Calculated properties

MoB deposited on c-BN(001) by r2SCAN with HSE06 band edges (remark: this method failed its lab check) → electron barrier 3.32 eV, hole barrier 2.46 eV
rock salt-type CaO(001) covered by Ir(001) by r2SCAN+rVV10 with HSE06 band edges → electron barrier 2.68 eV
Pbam Y4C5(010) on P42/nmc HgI2(001) by r2SCAN+rVV10 with HSE06 band edges (remark: this method failed a lab check: a barrier's change between two metals on one substrate) → electron barrier -0.01 eV, hole barrier 1.78 eV
P63mc GaN(10-10) with a P21/m Ir4Si5(001) overlayer by r2SCAN+rVV10 with HSE06 band edges (remark: this method failed a lab check: a barrier's change between two metals on one substrate) → electron barrier 0.967 eV, hole barrier 2.23 eV
monolayer PdS2 on TiN(100) by r2SCAN+rVV10 with HSE06 band edges (remark: this method failed a lab check: a barrier's change between two contacts, against spectra) → electron barrier 0.584 eV, hole barrier 1.653 eV
Fe(110) on ZrO2(−111) (baddeleyite structure) by r2SCAN+rVV10 with HSE06 band edges → electron barrier 1.38 eV
bixbyite-type Sc2O3(110) covered by Cd(0001) by r2SCAN+rVV10 with HSE06 band edges → electron barrier 2.31 eV
P63/mmc MnTe(0001) with a P42/mnm TaO2(110) overlayer by r2SCAN+rVV10 with HSE06 band edges (remark: this method failed a lab check: a barrier's change between two metals on one substrate) → electron barrier 0.58 eV, hole barrier 0.48 eV
P42/nmc HfO2(100) with a P63/mcm Y5Si3(10-10) overlayer by r2SCAN+rVV10 with HSE06 band edges (remark: this method failed a lab check: a barrier's change between two metals on one substrate) → electron barrier 1.16 eV, hole barrier 5.15 eV
R-3m YOF(0001) with a Pm-3m ZrRu(110) overlayer by r2SCAN+rVV10 with HSE06 band edges (remark: this method failed a lab check: a barrier's change between two metals on one substrate) → electron barrier 2.33 eV, hole barrier 4.33 eV
R-3m RbSmS2(10-11) with an I4/mcm Hf2Si(101) overlayer, lattice match 2 by r2SCAN+rVV10 with HSE06 band edges (remark: this method failed a lab check: a barrier's change between two metals on one substrate; 4f levels left out) → electron barrier 0.140 eV, hole barrier 2.95 eV
Pd on InAs(110) by r2SCAN with HSE06 band edges (remark: this method failed a lab check: a barrier's change between two contacts on one III–V crystal; this method failed a lab check: a barrier's change between two nitrides or other such compounds on Si or Ge) → electron barrier -0.32 eV, hole barrier 0.57 eV
Pcca BiGaO3(100) with a Cmcm BaPd(010) overlayer by r2SCAN+rVV10 with HSE06 band edges (remark: this method failed a lab check: a barrier's change between two metals on one substrate) → electron barrier 0.56 eV, hole barrier 2.38 eV
interface between a-Al2Ca2O5 and GaN by r2SCAN with hybrid band edges (remark: a learned potential made the glass; this method failed a lab check: barrier for electrons) → electron barrier 1.853 eV
X1 oxyorthosilicate-type La2SiO5(−101) covered by W(110) by r2SCAN+rVV10 with HSE06 band edges → electron barrier 2.40 eV
F-43m CuI(110) with a Cmce CoGe2(110) overlayer by r2SCAN+rVV10 with HSE06 band edges (remark: this method failed a lab check: a barrier's change between two metals on one substrate) → electron barrier 1.96 eV, hole barrier 0.597 eV
P4/nmm LaCuOSe(100) with a Pnnm CuSe2(010) overlayer by r2SCAN+rVV10 with HSE06 band edges (remark: this method failed a lab check: a barrier's change between two metals on one substrate) → electron barrier 2.17 eV, hole barrier 0.45 eV
ZrNi2Ga on GaN(0001) by r2SCAN with HSE06 band edges (remark: this method failed its lab check) → electron barrier 1.07 eV, hole barrier 2.08 eV
NbSe2/1L PdS2 contact by r2SCAN+rVV10 with HSE06 band edges (remark: this method failed a lab check: a barrier's change between two contacts, against spectra) → electron barrier 1.49 eV, hole barrier 0.747 eV
ScSe deposited on 4H-SiC(0001) by r2SCAN with HSE06 band edges (remark: this method failed its lab check) → electron barrier 1.37 eV, hole barrier 1.76 eV
K deposited on Ge(111) by r2SCAN with HSE06 band edges → electron barrier 0.791 eV, hole barrier -0.139 eV
Cmc21 Bi2SiO5(100) with a P4/nmm Ta2Se(001) overlayer by r2SCAN+rVV10 with HSE06 band edges (remark: this method failed a lab check: a barrier's change between two metals on one substrate) → electron barrier 1.13 eV, hole barrier 2.61 eV
F-43m GaAs(110) with a P4/mmm BaNb4O6(001) overlayer by r2SCAN+rVV10 with HSE06 band edges (remark: this method failed a lab check: a barrier's change between two metals on one substrate) → electron barrier 0.952 eV, hole barrier 0.354 eV
Fm-3m Ag(110) on Pmc21 AlGaN2(100) [wurtzite (11-20)], fit 3 by r2SCAN+rVV10 with HSE06 band edges (remark: this method failed a lab check: a barrier's change between two metals on one substrate) → electron barrier 1.98 eV, hole barrier 2.41 eV
Fm-3m MgS(100) with a Pm-3n Nb3Au(100) overlayer, lattice match 2 by r2SCAN+rVV10 with HSE06 band edges (remark: this method failed a lab check: a barrier's change between two metals on one substrate) → electron barrier 0.975 eV, hole barrier 2.86 eV
PdAs2 on GaN(000-1) by r2SCAN with HSE06 band edges (remark: this method failed its lab check) → electron barrier 2.39 eV, hole barrier 0.76 eV
Pt on BP(001) by r2SCAN with HSE06 band edges (remark: this method failed a lab check: a barrier's change between two contacts on one III–V crystal; this method failed a lab check: a barrier's change between two nitrides or other such compounds on Si or Ge) → electron barrier 1.37 eV, hole barrier 0.58 eV
Pnma SrGd2O4(001) with a Fm-3m Ni(110) overlayer by r2SCAN+rVV10 with HSE06 band edges (remark: this method failed a lab check: a barrier's change between two metals on one substrate; 4f levels left out) → electron barrier 2.12 eV, hole barrier 2.97 eV
Y deposited on GaAs(110) by r2SCAN with HSE06 band edges (remark: this method failed a lab check: a barrier's change between two contacts on one III–V crystal; this method failed a lab check: a barrier's change between two nitrides or other such compounds on Si or Ge) → electron barrier 0.636 eV, hole barrier 0.589 eV [experimental value: Y on GaAs: Schottky barrier for electrons = 0.71 eV (film, 1e+16 carriers per cm³, MOCVD-grown GaAs, metal deposited in UHV, I-V)]
scheelite-type SrMoO4(112) covered by Au(001) by r2SCAN+rVV10 with HSE06 band edges → electron barrier 1.70 eV
Fd-3m ZnGa2O4(100) with a Fm-3m Al(100) overlayer, lattice match 4 by r2SCAN+rVV10 with HSE06 band edges (remark: this method failed a lab check: a barrier's change between two metals on one substrate) → electron barrier 0.179 eV, hole barrier 4.24 eV
wurtzite-type BeO(10−10) covered by Al(111) by r2SCAN+rVV10 with HSE06 band edges → electron barrier 4.51 eV